{"formula": "Ga2N4SiSr", "sg": "No. 121", "xc": "M05-2X", "calculated electronic band gap [eV]": 5.7}
{"formula": "AgBSe2", "sg": "No. 8", "xc": "r2SCAN+rVV10", "mean Bader charge on silver atoms [e]": 0.36, "mean Bader charge on boron atoms [e]": 0.83, "mean Bader charge on selenium atoms [e]": -0.60}
{"formula": "CdLi2S4Si", "sg": "No. 121", "xc": "PBEsol", "bulk modulus B0 [GPa]": 46}
{"formula": "TlNpI6", "sg": "C2/m", "xc": "r2SCAN+rVV10", "energy above hull (E_hull) [meV per atom]": 109, "cohesive energy Ec [eV atom⁻¹]": 2.79, "mass per unit volume [g/cc]": 5.61}